Computed values

formula	space group	system	method	difference between the largest and the smallest expansion along the cell's axes, from 300 K to 1600 K, in dynamics under a universal potential [10⁻⁶/K]
ScTi₄N₅	Immm, orthorhombic	temperature: 1600	PET-MAD	0.6